PBEsol on HSE06 bands + SOC run on rock-salt CaTe, +1% biaxial strain in the (001) plane finished: electron mobility averaged over all directions at 300 K = 85.78 cm² V⁻¹ s⁻¹, average electron mobility μ_e parallel to the strain plane at 300 K = 86.14 cm² V⁻¹ s⁻¹, electron drift mobility at 300 K, perpendicular to the strain plane = 85.06 cm² V⁻¹ s⁻¹, μ_p at 300 K (isotropic average) = 70.06 cm² V⁻¹ s⁻¹, hole mobility at 300 K averaged over directions in the strained plane = 69.28 cm² V⁻¹ s⁻¹, 300 K hole mobility in the direction normal to the strained plane = 71.62 cm² V⁻¹ s⁻¹